Crystal, Symmetry, System, Method, Paramagnet's gap by DMFT [eV], Mass enhancement by DMFT, "Electronic heat capacity coefficient γ by DMFT, per formula unit [mJ/(mol K²)]", Paramagnet's largest lasting local moment along one axis by DMFT [μB], Largest instantaneous local moment along one axis by DMFT [μB]
Fe4NiAl8 intermetallic, #139, "u: 8.5, double counting: fixed, kelvin: 600", "PBEsol+DMFT at 600 K with U = 8.5 eV and a fixed double counting, paramagnetic", 0.0, 1.3, 6.1, 0.1, 1.61